Simulation summary

crystal, symmetry, case, functional, remark, result, experiment
Sn2Pt2S3Se5, Pm, -, r2SCAN+rVV10, doubtful: two programs disagree under rev-vdW-DF2, unit-cell edge length c 11.48 Å, -
Nd2O3, Ia-3, -, r2SCAN, -, incompressibility 133 GPa, "Nd2O3 (A-type hexagonal, P-3m1): bulk modulus 135.6 GPa (298 K, EDXRD)"
CaF₂(110) (Fm-3m)/AlN(11-20) (P6₃mc) interface, -, -, r2SCAN+rVV10 with HSE06 band edges, -, VBO (film relative to the substrate) -4.18 eV; CBO (film relative to the substrate) -0.33 eV, -
BaCaMgSbP, No. 36, -, r2SCAN+rVV10, -, shear modulus μ 24.4 GPa; Young's modulus E 61.2 GPa; Poisson's ratio (μ) 0.25; crystallographic density Dx 3.92 g/cm³; incompressibility K 40.3 GPa; universal elastic anisotropy (AU) 0.81, -
BaCaAlF₇, No. 13, -, r2SCAN, -, shear modulus μ 30.4 GPa; Young's modulus E 79.5 GPa; Poisson's ratio (μ) 0.31; crystallographic density Dx 4.16 g/cm³; incompressibility K 68.4 GPa; universal elastic anisotropy (AU) 0.60, -
K₃LiU₃S₈, No. 166, -, r2SCAN+rVV10, -, zz component of the K electric-field-gradient tensor in its principal axis system -1.67 ×10²¹ V/m²; (Vxx − Vyy)/Vzz at the K site 0.57; magnitude of e²qQ/h at the K site 2.43 MHz; highest NQR transition frequency for K 1.28 MHz; zz component of the Li electric-field-gradient tensor in its principal axis system 0.037 ×10²¹ V/m²; (Vxx − Vyy)/Vzz at the Li site 0.00, -
ScFeRh₂, No. 225, -, r2SCAN, -, cell volume per atom 14.8 Å3/atom, -
Cs₂PdI₃Br, No. 38, -, r2SCAN + SOC, -, spin-orbit-induced spin splitting in the valence band 0.00 meV; linear-in-k valence-band spin-splitting parameter 0.11 eV Å; conduction-electron spin splitting 0.00 meV, -
Rb₃NaCr₂Cl₉, No. 164, -, HSE06, -, calculated direct gap Eg^dir 0.50 eV, -
Sr₂Ca₂MnTiGe₂O₁₂ (010) surface, No. 1, -, r2SCAN, -, surface energy σ 1.17 J/m2, -
KTl₂PaBr₈, No. 10, -, r2SCAN+rVV10 shifted to the HSE06 gap, -, refractive index in the long-wavelength limit 1.91; high-frequency relative permittivity 3.66; n at 589 nm 2.05; long-wavelength birefringence 0.090; birefringence Δn at 589 nm 0.123; threshold energy for direct absorption of 1 per micrometer 2.35 eV, -
MnAsS4, C2/m, at 300 K, r2SCAN+rVV10, -, "median heat-carrier speed in the most thermally conductive direction 3.1 km s⁻¹; median phonon lifetime (heat-carrying modes, κ_max direction) 13 ps", -
YAlHfOx glass (Y:Al:Hf = 47:31:22), -, -, r2SCAN+rVV10, a learned potential made the glass; this method failed its lab check; its conductivities tend to be low, κAF at room temperature 0.863 W m-1 K-1; thermal diffusivity at room temperature 0.361 mm²/s, -
Ca₂CrN₃, No. 2, electron transport, r2SCAN + SOC, "The undoped crystal's own electrons and holes change the coefficient by 10 μV/K or more up to 10¹⁹ per cm³ at 900 K, and the second set's often at heavier doping and lower temperature too. Those values hang on the gap, and on giving electrons and holes the same relaxation time. r2SCAN usually makes a gap too narrow. HSE06 gives these bands a gap of 2.04 eV", thermoelectric power at 600 K and a carrier density of 1e+18 cm⁻³ -720 uV/K; thermoelectric power at 600 K and a carrier density of 1e+19 cm⁻³ -523 uV/K; thermoelectric power at 600 K and a carrier density of 1e+20 cm⁻³ -326 uV/K; thermoelectric power at 600 K and a carrier density of 1e+21 cm⁻³ -140 uV/K, -
Cs3AgTe2O8, P-3m1, -, r2SCAN, -, effective mass of holes in the a–b plane 4.8 mₑ, -
LuBiO₄, No. 13, valence-band holes, r2SCAN + SOC, "The undoped crystal's own electrons and holes change the coefficient by 10 μV/K or more up to 10¹⁹ per cm³ at 900 K, and the second set's often at heavier doping and lower temperature too. Those values, of which some even have their sign reversed, hang on the gap, and on giving electrons and holes the same relaxation time. r2SCAN usually makes a gap too narrow. HSE06 gives these bands a gap of 2.06 eV", thermoelectric power at 900 K and a carrier density of 1e+18 cm⁻³ -221 uV/K; thermoelectric power at 900 K and a carrier density of 1e+19 cm⁻³ 590 uV/K; thermoelectric power at 900 K and a carrier density of 1e+20 cm⁻³ 454 uV/K; thermoelectric power at 900 K and a carrier density of 1e+21 cm⁻³ 259 uV/K, -